We ran rVV10 on a sheet of Sn3S4Se2 (R3, no. 146) (2 layers) and found that its cleavage energy is 0.4 J/m2. We ran r2SCAN on the 193Ir Mössbauer spectrum of Ir6LaGe6 (P6/mmm, no. 191) and found that its isomer shift against Ir metal (Ir) is -1.01 mm/s. We ran r2SCAN+U on Mn2K2RbF7 (I4/mmm, no. 139) (remark: without LO-TO splitting) and found that its top optical phonon is 406 cm-1. When the (11-20) Bi2MnEr6 surface (P-62m, no. 189) (outermost layer Er, subsurface 2 Er and, on the other side, outermost layer 2 Er, subsurface MnBi2) is calculated with r2SCAN+rVV10, the mean surface energy is 1.13 J/m² and the mean tensile surface stress averaged over directions is 0.9 N/m. When VZr2Si2 (P4/mbm, no. 127) is calculated with r2SCAN+SOC, the energy of formation is -0.8 eV/atom. When PrTaO4 (praseodymium orthotantalate) (P21/c, no. 14) (at 600 K) is calculated with r2SCAN, the lattice thermal conductivity (a) is 1.3 W/(m K), the lattice thermal conductivity (b) is 1.8 W/(m K) and the lattice thermal conductivity (c) is 2.5 W/(m K). When Ca7W4O19 (C2/m) is calculated with HSE06, the calculated least direct gap is 4.25 eV, the density is 6.01 g/cm³ and the energy above competing phases is 89 meV/atom. When CdCrO2 (R-3m, no. 166) is calculated with PBEsol+DMFT, the largest lasting moment of a d shell in the paramagnet is 2.874 μB and the largest instantaneous moment of a d shell is 3.042 μB. We ran r2SCAN+U on InCrMo2O8 (P-3m1) and found that its gap slope with pressure is -181 meV/GPa, its calculated gap slope with log volume is 6.30 eV, its calculated least direct gap slope with log volume is 5.97 eV, its log moment slope with log volume is 0.05 and its hydrostatic bulk modulus is 34.8 GPa. When AuCm3O6 (P-1, no. 2) is calculated with HSE06, the calculated band gap is 2.6 eV. We ran r2SCAN on SmZn3 (Pnma) (remark: metallic, and in good metals electrons carry most of the heat) and found that its bulk over shear modulus is 1.94, its longitudinal sound speed is 4.06 km/s, its transverse sound speed is 2.25 km/s, its mean sound speed is 2.50 km/s, its Debye temperature is 281 K and its minimum lattice thermal conductivity is 0.68 W/(m K). When Sr3BaNa8 (P3m1, no. 156) is calculated with r2SCAN, the colour CIELAB (L*) is 93, the colour CIELAB (a*) is -1, the colour CIELAB (b*) is 5 and the colour CIELAB (C*) is 5. When electrons in CrMg2CaN4 (Pmn21, no. 31) is calculated with r2SCAN + spin-orbit coupling, the highest power factor over relaxation time (300 K) is 19 ×10¹⁰ W/(m K² s), the highest power factor over relaxation time (600 K) is 32 ×10¹⁰ W/(m K² s) and the highest power factor over relaxation time (900 K) is 36 ×10¹⁰ W/(m K² s). We ran r2SCAN with HSE06 band edges on a Mn_{Ti} center in orthorhombic TiLa2O5 (in the growth that favours it most) (remark: further charges may be stable) and found that its formation energy with Fermi level at valence band top (charge +2) is -1.93 eV, its formation energy with Fermi level at valence band top (charge -1) is 2.99 eV and its formation energy with Fermi level at valence band top (charge -2) is 6.25 eV. When ZrHf3N2 (Amm2, no. 38) (on the lattice of ZrTi3N2) is calculated with r2SCAN, the lowest optical phonon at the zone centre (negative if imaginary) is -34.29 cm⁻¹. We ran r2SCAN on Ni4HfSc2Ge2Si2 (Immm, no. 71) and found that its electrons per atom (filled shells, Sc 3d) is 2.0, its band centre from the Fermi level (filled shells, Sc 3d) is -2.40 eV, its electrons per atom (filled shells, Hf 5d) is 3.2, its band centre from the Fermi level (filled shells, Hf 5d) is -2.69 eV, its electrons per atom (filled shells, Ni 3d) is 8.9 and its band centre from the Fermi level (filled shells, Ni 3d) is -2.28 eV. We ran r2SCAN on Au5CaSr4 (P4/mmm, no. 123) and found that its field gradient Vzz (Ca) is 1.84 ×10²¹ V/m², its field gradient's asymmetry (Ca) is 0.00, its quadrupole coupling size (Ca) is 1.82 MHz and its highest NQR line (Ca) is 0.390 MHz. We ran rVV10 on HfPt2Se5Te (P3m1) (-0.8% biaxial strain in the (0001) plane) and found that its density of states within about 0.2 eV of the Fermi level is 0.155 states/eV per atom, its energy relative to the unstrained cell is 1.244 meV/atom and its mean in-plane stress, positive in tension is -1.054 GPa. We ran r2SCAN on the (110) surface of Cu2V2O7 (Fdd2) (ending in 3 O (out of CuVO4) over CuVO (out of CuVO4) and V, from the bulk band edges) and found that its surface electron affinity is 6.4 eV. We ran r2SCAN+rVV10 on Y2La3Sb3 (P63/mcm, no. 193) and found that its largest spin moment within a sphere is 0.33 μB. When a BaSiF6(11-20) [R-3m]/CaMg2Sb2(0001) [P-3m1] junction is calculated with r2SCAN+rVV10 with HSE06 band edges, the valence offset (film less substrate) is -7.31 eV and the conduction offset (film less substrate) is 1.83 eV. We ran PET-OMAD-S (machine-learned potential) on B3AlAsSb3 (P3m1) and found that its lowest optical phonon at the zone centre (negative if imaginary) is 49.84 cm⁻¹. When melt-quenched amorphous La18.2Ti8.5Zr5.9Sc4.5O62.9 is calculated with r2SCAN+rVV10 (remark: a learned potential made the glass), the mean Born charge (La) is 4.24 e, the mean Born charge (O) is -2.57 e, the mean Born charge (Sc) is 3.73 e, the mean Born charge (Ti) is 4.42 e and the mean Born charge (Zr) is 5.00 e. We ran r2SCAN on MoCoAs2 (P63/mmc) and found that its bulk modulus is 171 GPa.